Calculated properties

* CaMgAgGaSe₄ (I4̄, #82): SOGGA unit cell volume 429.3 Å³, number of formula units Z 2
* MgNi₂WO₆ (R3, #146): r²SCAN+U unit cell volume (hexagonal axes) 312.3 Å³, number of formula units Z 3, volume per atom 10.41 Å³
* LaFeGe₃ (I4mm, #107): GGA-PBE unit cell volume 190.9 Å³, number of atoms in the cell 10
* Hg₄Br₃Cl₃I₂ (Fmm2, #42): HSE06+D3(BJ) unit cell volume 1533 Å³, number of formula units Z 4
* Mg2CdPd3Zn2 (Immm): PET-MAD-S 1.6 (machine-learned potential) unit cell volume 251.2 Å³, number of atoms in the cell 16
* K₃Sc₃Te₅Se (Cm, #8): r²SCAN unit cell volume (Z = 2) 756.4 Å³
* Mg₂Al₂Te₂Se₃ (P3̄m1, #164): r²SCAN+rVV10 unit cell volume (9 atoms) 233.9 Å³, volume per atom 25.99 Å³
* RbHg₂F₆ (P4/mmm, #123): r²SCAN unit cell volume 170.9 Å³, number of formula units Z 1
* Cu₂NiAl₂B₂ (Cmmm, #65): GGA-PBEsol unit cell volume 149.3 Å³, number of formula units Z 2
* NaSnGaF₆ (P312, #149): r²SCAN unit cell volume (Z = 1) 129.0 Å³
* Pt3MoSe2Te6 (P3m1): LDA unit cell volume (Z = 1) 276.1 Å³, volume per atom 23.01 Å³
* MnTiVO4 (Cm): GGA-PBEsol (remark: not the ground state) unit cell volume (Z = 2) 142.6 Å³
* Rh₂TlAs₂ (Amm2, #38): r²SCAN unit cell volume 227.2 Å³, number of atoms in the cell 10
* RbKAgAs (P2₁/m, #11): r²SCAN+rVV10 unit cell volume (Z = 2) 243.9 Å³, volume per atom 30.49 Å³
* ZnO (F4̄3m, #216): r²SCAN unit cell volume (8 atoms) 95.06 Å³
* AlInPAs (Cm, #8): GGA-PBEsol unit cell volume 192.5 Å³, number of formula units Z 2
* CaAlAsO (P6₃mc, #186): GGA-PBEsol unit cell volume 146.3 Å³, number of formula units Z 2
* Li₂(SH)(SeH) (Pm, #6): r²SCAN unit cell volume 102.3 Å³, number of atoms in the cell 6, volume per atom 17.05 Å³
* HfTaN₃ (R3̄, #148): r²SCAN unit cell volume (hexagonal axes, Z = 6) 360.9 Å³, volume per atom 12.03 Å³
* AgSbO₂ (R3̄m, #166): MS0 unit cell volume (hexagonal axes) 186.5 Å³, number of atoms in the cell 12
* VBSe (R-3m): r²SCAN+rVV10 unit cell volume (hexagonal axes, Z = 6) 238.9 Å³
* Ti₂CrNiO₆ (R3, #146): PBE+U unit cell volume (hexagonal axes) 314.7 Å³, number of formula units Z 3
* Ca₃PtO₄ (I4/mmm, #139): r²SCAN unit cell volume 219.0 Å³, number of formula units Z 2, volume per atom 13.69 Å³
* HgNiF₅ (Immm, #71): r²SCAN+U unit cell volume 197.8 Å³, number of formula units Z 2